Task: estimate the DFT (r2SCAN) result for La(HSO4)3 (P63).
Answer: computed Eg 5.20 eV

Q: What does GLLB-SC give for magnesium metavanadate (C2/m) (under an applied pressure of 4 GPa)?
A: The computed Eg is 4.04 eV.

Task: estimate the hybrid DFT (HSE06) result for C16H10F4I2N6O2 (P-1).
Answer: computed Eg 3.54 eV

Q: What does DFT-PBEsol give for AuInS₂ (P4₂/m) (remark: doubtful: it relaxed to a cell whose proportions differ from the given one's by over 8%)?
A: The computed Eg is 2.69 eV.

Task: estimate the hybrid DFT (HSE06) result for KLiPb₂Br₆ (R3).
Answer: computed Eg 3.63 eV

Q: What does DFT (r2SCAN) give for K₃RhO₄ (P-1)?
A: The computed Eg is 0.96 eV.

Task: estimate the DFT (r2SCAN) result for WHfSi₂ (Imm2).
Answer: computed Eg 0.00 eV

Q: What does DFT (r2SCAN) give for Pd5SiBi (P4/mmm)?
A: The computed Eg is 0.00 eV.